| Compound | Functional | Remark | Result |
|---|---|---|---|
| monoclinic HfZrO₄(001) [ferroelectric hafnia (100)]/cubic K₂Pt(110) heterointerface | r2SCAN+rVV10 with HSE06 band edges | - | valence band lineup (HfZrO₄ measured from K₂Pt) -2.82 eV; conduction band lineup (HfZrO₄ measured from K₂Pt) 1.08 eV |
| rhombohedral RhF₃(101̄4)/monoclinic La₂SiO₅(101̄) heterointerface | r2SCAN+rVV10 with HSE06 band edges | - | valence band lineup (RhF₃ measured from La₂SiO₅) 0.33 eV; conduction band lineup (RhF₃ measured from La₂SiO₅) -2.71 eV |
| hexagonal CdS(101̄0)/orthorhombic Pb₃O₄(110) heterointerface | r2SCAN+rVV10 with HSE06 band edges | - | valence band lineup (CdS measured from Pb₃O₄) -0.484 eV; conduction band lineup (CdS measured from Pb₃O₄) -0.0345 eV |
| tetragonal InGaP₂(112) [zincblende (110)]/tetragonal CuGaSe₂(110) heterointerface, coincidence cell 2 | r2SCAN+rVV10 with dielectric-dependent hybrid r2SCAN band edges | not checked against measurements | valence band lineup (InGaP₂ measured from CuGaSe₂) -0.18 eV; conduction band lineup (InGaP₂ measured from CuGaSe₂) 0.40 eV |